CaPt3Ge2 [C2/m]; r2SCAN; DOS(EF) 0.34 per eV per atom